Within r²SCAN with HSE06 band edges, a nitrogen dopant on a selenium site in ordered Mg0.25Zn0.75Se (I-42m) (at the allowed chemical potentials that minimize its formation energy) (remark: further charges may be stable) is found to have a defect formation energy ΔHD,q (q = +1, EF = EV) of 3.45 eV, a defect formation energy ΔHD,q (q = 0, EF = EV) of 2.90 eV and a defect formation energy ΔHD,q (q = -1, EF = EV) of 3.10 eV. Within r²SCAN with HSE06 band edges, a europium dopant on a zinc site in ordered ZnSiAs1.5P0.5 (C2) (at the allowed chemical potentials that minimize its formation energy) is found to have a defect formation energy ΔHD,q (q = +1, EF = EV) of 1.80 eV, a defect formation energy ΔHD,q (q = 0, EF = EV) of 2.27 eV, a defect formation energy ΔHD,q (q = -1, EF = EV) of 4.14 eV and a defect formation energy ΔHD,q (q = -2, EF = EV) of 6.18 eV. A missing germanium atom in α-GaGeTe (at the allowed chemical potentials that minimize its formation energy) was studied in r²SCAN+rVV10 with HSE06 band edges, where its defect formation energy ΔHD,q (q = 0, EF = EV) equals 1.88 eV, its defect formation energy ΔHD,q (q = -1, EF = EV) equals 1.91 eV and its defect formation energy ΔHD,q (q = -2, EF = EV) equals 2.01 eV. Within r²SCAN+rVV10 with HSE06 band edges, interstitial Ge in GeSb2Te4 (R3m) (in the growth that favours it most) (remark: further charges may be stable) is found to have a defect formation energy ΔHD,q (q = +4, EF = EV) of 1.27 eV, a defect formation energy ΔHD,q (q = +3, EF = EV) of 1.03 eV, a defect formation energy ΔHD,q (q = +2, EF = EV) of 0.77 eV and a defect formation energy ΔHD,q (q = 0, EF = EV) of 1.39 eV. Within r²SCAN+rVV10 with HSE06 band edges, Nb on Hf's site in 1T-HfS2 (P-3m1) (in the growth that favours it most) is found to have a defect formation energy ΔHD,q (q = -1, EF = EV) of 2.22 eV. Within r²SCAN+rVV10 with HSE06 band edges, a missing sulfur atom in In2Se2S (C2/m) (at the allowed chemical potentials that minimize its formation energy) (remark: further charges may be stable; The perfect crystal gains by a distortion that a defect or a carrier set off in another calculation, so it is probably unstable at 0 K, and these numbers are for the undistorted form) is found to have a defect formation energy ΔHD,q (q = +2, EF = EV) of -0.89 eV and a defect formation energy ΔHD,q (q = 0, EF = EV) of 1.03 eV. Within r²SCAN with HSE06 band edges, a missing hafnium atom in HfOS (P213) (at the allowed chemical potentials that minimize its formation energy) (remark: further charges may be stable) is found to have a defect formation energy ΔHD,q (q = +2, EF = EV) of 2.39 eV, a defect formation energy ΔHD,q (q = 0, EF = EV) of 5.38 eV, a defect formation energy ΔHD,q (q = -2, EF = EV) of 9.07 eV, a defect formation energy ΔHD,q (q = -3, EF = EV) of 10.06 eV and a defect formation energy ΔHD,q (q = -4, EF = EV) of 12.00 eV. A gadolinium dopant on a copper site in kesterite Cu2ZnGeTe4 (Wyckoff 2c, x = 0, y = 0.5, z = 0.25, in the chemical potential limit that most favors the defect) was studied in r²SCAN+rVV10 with HSE06 band edges (remark: further charges may be stable), where its defect formation energy ΔHD,q (q = +2, EF = EV) equals 1.94 eV and its defect formation energy ΔHD,q (q = 0, EF = EV) equals 2.18 eV. Within r²SCAN with HSE06 band edges, a lithium dopant on a cadmium site in CdAl4As4Se (R3m) (at the allowed chemical potentials that minimize its formation energy) (remark: further charges may be stable) is found to have a defect formation energy ΔHD,q (q = 0, EF = EV) of 0.94 eV and a defect formation energy ΔHD,q (q = -1, EF = EV) of 1.32 eV. Within r²SCAN with HSE06 band edges, a missing tantalum atom in Ba3CdTa2O9 (P-3m1) (at the allowed chemical potentials that minimize its formation energy) is found to have a defect formation energy ΔHD,q (q = +1, EF = EV) of 3.06 eV, a defect formation energy ΔHD,q (q = 0, EF = EV) of 3.97 eV, a defect formation energy ΔHD,q (q = -1, EF = EV) of 5.64 eV, a defect formation energy ΔHD,q (q = -2, EF = EV) of 8.34 eV, a defect formation energy ΔHD,q (q = -3, EF = EV) of 10.71 eV and a defect formation energy ΔHD,q (q = -4, EF = EV) of 13.19 eV. Within r²SCAN with HSE06 band edges, Si on N's site in Ba2VN3 (Cmce) (site 8f at 0 0.1 0.37, in the growth that favours it most) is found to have a defect formation energy ΔHD,q (q = -1, EF = EV) of 4.44 eV. Within r²SCAN+rVV10 with HSE06 band edges, a carbon dopant on an antimony site in Ca2Sb (I4/mmm) (at the allowed chemical potentials that minimize its formation energy) (remark: further charges may be stable) is found to have a defect formation energy ΔHD,q (q = -1, EF = EV) of 3.06 eV. Within r²SCAN with HSE06 band edges, a missing gallium atom in Zn3GaAlSe6 (R3) (at the allowed chemical potentials that minimize its formation energy) is found to have a defect formation energy ΔHD,q (q = +1, EF = EV) of 2.13 eV, a defect formation energy ΔHD,q (q = -2, EF = EV) of 4.29 eV and a defect formation energy ΔHD,q (q = -3, EF = EV) of 6.01 eV. A sulfur dopant on an arsenic site in LaAs2 (P21/c) (Wyckoff 4e, fractional coordinates (0.46, 0.15, 0.67), defect formation energy minimized over allowed chemical potentials) was studied in r²SCAN+rVV10 with HSE06 band edges (remark: further charges may be stable), where its defect formation energy ΔHD,q (q = +1, EF = EV) equals 1.06 eV and its defect formation energy ΔHD,q (q = -1, EF = EV) equals 1.18 eV. Within r²SCAN with HSE06 band edges, a missing calcium atom in Ba2CaWO6 (I4/m) (at the allowed chemical potentials that minimize its formation energy) is found to have a defect formation energy ΔHD,q (q = +1, EF = EV) of 1.39 eV and a defect formation energy ΔHD,q (q = -2, EF = EV) of 5.42 eV. A sulfur-on-cadmium antisite defect in ordered Hg0.75Cd0.25S (I-42m) (at the allowed chemical potentials that minimize its formation energy) was studied in r²SCAN+rVV10 with HSE06 band edges (remark: further charges may be stable), where its defect formation energy ΔHD,q (q = +4, EF = EV) equals 0.99 eV, its defect formation energy ΔHD,q (q = +3, EF = EV) equals 0.77 eV, its defect formation energy ΔHD,q (q = +2, EF = EV) equals 0.75 eV, its defect formation energy ΔHD,q (q = +1, EF = EV) equals 0.95 eV and its defect formation energy ΔHD,q (q = 0, EF = EV) equals 1.57 eV. Within r²SCAN+rVV10 with HSE06 band edges, a selenium-on-silicon antisite defect in SiSe2 (I4/mcm) (at the allowed chemical potentials that minimize its formation energy) (remark: further charges may be stable) is found to have a defect formation energy ΔHD,q (q = 0, EF = EV) of 1.65 eV, a defect formation energy ΔHD,q (q = -1, EF = EV) of 3.29 eV and a defect formation energy ΔHD,q (q = -2, EF = EV) of 5.44 eV. A nitrogen dopant on a selenium site in Ag2MgSiSe3S (Cm) (4b lattice site, (x, y, z) = (0.11, 0.23, 0.71), growth limit where this defect forms most easily) was studied in r²SCAN with HSE06 band edges, where its defect formation energy ΔHD,q (q = 0, EF = EV) equals 3.20 eV and its defect formation energy ΔHD,q (q = -1, EF = EV) equals 3.41 eV. A silicon-on-beryllium antisite defect in Cu2BeSiSe4 (I-42m) (at the allowed chemical potentials that minimize its formation energy) was studied in r²SCAN with HSE06 band edges (remark: further charges may be stable), where its defect formation energy ΔHD,q (q = +2, EF = EV) equals 0.71 eV, its defect formation energy ΔHD,q (q = 0, EF = EV) equals 2.01 eV, its defect formation energy ΔHD,q (q = -1, EF = EV) equals 3.48 eV and its defect formation energy ΔHD,q (q = -2, EF = EV) equals 5.23 eV. Within r²SCAN+rVV10 with HSE06 band edges, a native selenium interstitial in Bi2Se2S (R3m) (at the allowed chemical potentials that minimize its formation energy) (remark: further charges may be stable) is found to have a defect formation energy ΔHD,q (q = -2, EF = EV) of 3.33 eV. Within r²SCAN with HSE06 band edges, an aluminum dopant on a zirconium site in Mg6ZrO8 (Fm-3m) (at the allowed chemical potentials that minimize its formation energy) (remark: further charges may be stable; The perfect crystal gains by a distortion that a defect or a carrier set off in another calculation, so it is probably unstable at 0 K, and these numbers are for the undistorted form; Its formation energy is below zero at every Fermi level, so either the crystal takes up this defect in bulk, or a competing phase that would limit it isn't listed) is found to have a defect formation energy ΔHD,q (q = -1, EF = EV) of 1.12 eV. A lithium dopant on a zinc site in AgZnInTe3 (Cm) (at the allowed chemical potentials that minimize its formation energy) was studied in r²SCAN+rVV10 with HSE06 band edges, where its defect formation energy ΔHD,q (q = 0, EF = EV) equals 0.45 eV and its defect formation energy ΔHD,q (q = -1, EF = EV) equals 0.48 eV. A lutetium-on-barium antisite defect in Ba3Lu4O9 (R32) (Wyckoff site 3a, (x, y, z) = (0, 0, 0), atomic chemical potentials minimizing the defect formation energy) was studied in r²SCAN with HSE06 band edges (remark: The perfect crystal gains by a distortion that a defect or a carrier set off in another calculation, so it is probably unstable at 0 K, and these numbers are for the undistorted form; From another starting structure this defect rearranged the whole cell, so a lower form exists, its energies are upper limits, and its levels may be wrong), where its defect formation energy ΔHD,q (q = +1, EF = EV) equals -1.82 eV and its defect formation energy ΔHD,q (q = 0, EF = EV) equals 2.26 eV. A copper-on-cadmium antisite defect in Cu2CdSnS4 (Pmn21) (at the allowed chemical potentials that minimize its formation energy) was studied in r²SCAN with HSE06 band edges, where its defect formation energy ΔHD,q (q = 0, EF = EV) equals 0.82 eV and its defect formation energy ΔHD,q (q = -1, EF = EV) equals 0.93 eV.